Simulation summary

Formula & Space group & Case & Functional & Remark & Result \\
\hline
hexagonal W$_{2}$N$_{3}$ & P6$_{3}$/mmc & at 4.5 GPa & r²SCAN+D3(BJ) & - & density of states within about 0.2 eV of the Fermi energy 0.346 states/eV per atom \\
orthorhombic LiFeN & Pmn2$_{1}$ & (100)-oriented surface, 7.1 Å film & LDA & - & magnetic moment 0.21 μ_B/atom \\
tetragonal MgZrGa$_{2}$ & P4/mmm & - & r2SCAN & - & heat of formation -0.48 eV/atom \\
tetragonal Zr$_{4}$NiIr & I422 & - & r2SCAN & - & Zr 4d orbital occupancy per atom 3.1; barycentre of the filled part of the Zr 4d band referenced to the Fermi energy -1.68 eV; Ni 3d orbital occupancy per atom 8.8; barycentre of the filled part of the Ni 3d band referenced to the Fermi energy -2.18 eV; Ir 5d orbital occupancy per atom 8.0; barycentre of the filled part of the Ir 5d band referenced to the Fermi energy -3.42 eV \\
InGaAl4As6 & P3m1 & - & evGW@r²SCAN & - & computed band gap E$_{g}$ 1.67 eV \\
Li6Pb2O7 & P-1 & - & r2SCAN & - & electron effective mass along an axis tilted 12 degrees from [1$\bar{1}$0] 0.42 m0; electron effective mass along an axis tilted 12 degrees from [110] 0.50 m0; electron effective mass at 9° from the normal to the ab plane 0.60 m0 \\
tetragonal Al$_{2}$SiS & I$\bar{4}$2d & temperature: 300, mass of: S, mass: 79.0 & Boltzmann equation in r²SCAN, with S's mass set to 79 & - & directionally averaged κ$_{L}$ at 300 K from the r2SCAN phonon BTE with one element's mass altered 19.83 W/m·K; phonon thermal conductivity κ$_{ph}$ in the highest-κ direction at 300 K, from the Boltzmann equation with r2SCAN and a modified mass for one element 20.25 W/m·K; κ$_{lat}$ along the lowest-conductivity axis (T = 300 K, BTE, r²SCAN, mass of one atomic species changed) 19.01 W/m·K; lattice thermal conductivity anisotropy κ$_{max}$/κ$_{min}$ at 300 K with one element's mass changed (BTE, r2SCAN) 1.07; mean phonon thermal conductivity of the isotopically pure crystal at 300 K from the Boltzmann transport equation in r2SCAN, with the mass of one element altered 20.19 W/m·K; mean relative phonon linewidth at 300 K (BTE, r2SCAN, one element's mass changed) 0.85 % \\
trigonal BaCaMn$_{2}$Cl$_{8}$ & P$\bar{3}$ & - & r²SCAN+U+rVV10 & - & energy above the ground-state hull 114 meV/atom; crystal density 2.93 g cm⁻³ \\
bixbyite In2O3 & Ia-3 & Hf on In's site next to Mg on In's site & HSE06 & shallow levels aren't counted & most positive stable charge state 1 e; lowest stable charge state q$_{min}$ 0 e \\
orthorhombic Ni$_{2}$Pd$_{4}$As$_{3}$ & Amm2 & - & r2SCAN & - & ε$_{2}$ at 3 eV excluding the intraband (Drude) term 12; ε$_{2}$ at 5 eV excluding the intraband (Drude) term 6.7 \\
tetragonal Cd$_{2}$SnSiP$_{4}$ & I$\bar{4}$ & - & PET-OMat-S (machine-learned potential) & - & compression modulus 63 GPa \\
Nd2TeS2 & P-3m1 & (10-10) surface, ending in half a plane of Te over NdS & r²SCAN+rVV10 & - & E$_{surf}$ 0.85 J/m^2 \\